CaNiSnO(PO4)2 (space group #62) | r2SCAN+U | average Ca Bader charge 1.68 e | average Ni Bader charge 1.41 e | average Sn Bader charge 2.65 e | average P Bader charge 3.88 e | average O Bader charge -1.50 e
Sr2CrN3 (space group #2), C-on-N substitution (C_N), 2i Wyckoff site with reduced coordinates (0.31, 0.92, 0.49) | r2SCAN with HSE06 band edges | FWHM at 300 K of the luminescence from hole capture by a centre of charge -1 0.40 eV
P-4m2 AlInP2(112) [zincblende (110)]/P42/mnm ZnF2(100) interface | r2SCAN+rVV10 with HSE06 band edges | ΔE_v (AlInP2 relative to ZnF2) 4.58 eV | ΔE_c (AlInP2 relative to ZnF2) 0.609 eV
Pd2Ag2Al (space group I4/mmm) | r²SCAN | cell volume per atom 15.5 A^3/atom